DFT results

1. SrIrAl11 in C2/m: DFT (r2SCAN) imaginary part of the dielectric constant due to interband transitions at 0.5 eV 128, imaginary part of the dielectric constant due to interband transitions at 0.75 eV 88, imaginary part of the dielectric constant due to interband transitions at 1 eV 65, imaginary part of the dielectric constant due to interband transitions at 1.25 eV 49, imaginary part of the dielectric constant due to interband transitions at 1.5 eV 41, imaginary part of the dielectric constant due to interband transitions at 2 eV 30
2. rhombohedral In$_{3}$Te$_{2}$ in R-3m: DFT (r2SCAN) mean atomic volume 31.0 Å^3/atom
3. KNa2TaO4 in I-42m: r2SCAN shifted to the HSE06 gap long-wavelength refractive index 1.67, electronic contribution to the dielectric constant 2.78, refractive index at 589 nm 1.69, long-wavelength birefringence 0.001, birefringence (λ = 589 nm) 0.001, V$_{d}$ 46
4. tetragonal Ga$_{4}$GeSb$_{2}$Se in I-42m: r2SCAN+SOC (remark: The undoped crystal's own electrons and holes change the coefficient by 10 μV/K or more up to 10¹⁹ per cm³ at 600 K and up to 10¹⁹ at 900 K, and the second set's often at heavier doping and lower temperature too. Those values, of which some even have their sign reversed, hang on the gap, and on giving electrons and holes the same relaxation time. r2SCAN usually makes a gap too narrow. HSE06 gives these bands a gap of 0.58 eV) intrinsic Seebeck coefficient at 300 K -294 μV/K, intrinsic Seebeck coefficient at 600 K -171 μV/K, intrinsic Seebeck coefficient at 900 K -124 μV/K